- Ti2Ir5Mn (Amm2): DFT (PBEsol) unit cell volume (16 atoms) 223.5 Å³
- MgZr3N (Pmn21): r2SCAN meta-GGA cell volume V (10 atoms) 188.3 Å³
- CuNiAl (P3m1): HSE06 hybrid DFT unit-cell volume (Z = 2) 75.45 Å³, volume per atom 12.57 Å³
- Sc3IrGaAl2Ge2 (Amm2): r2SCAN meta-GGA unit-cell volume (Z = 2) 312.7 Å³
- CoCrO(AsO4) (C2/c): r2SCAN+U cell volume V 370.9 Å³, number of formula units Z 4
- Tl2MnSnTe4 (I-42m): CAM-B3LYP cell volume 573.1 Å³, number of atoms in the cell 16
- ScV2Ga4 (I4/mmm): SevenNet-l3i5 (machine-learned potential) volume of the conventional unit cell (Z = 2) 220.1 Å³
- PtAu4 (Immm): SevenNet-l3i5 (machine-learned potential) volume of the unit cell (10 atoms) 174.7 Å³
- Sr3Li2AuSn3 (R32): PET-OMAD-S (machine-learned potential) unit cell volume (hexagonal axes, 27 atoms) 715.5 Å³
- cubic strontium dichloride: vdW-DF-C09 unit cell volume (12 atoms) 333.2 Å³
- Tl2PbPu3O12 (C2): r2SCAN meta-GGA conventional cell volume (36 atoms) 608.4 Å³
- SrZrC2I2 (Cm): PBE+D3(BJ) volume of the conventional unit cell 290.7 Å³, number of atoms in the cell 12, volume per atom 24.22 Å³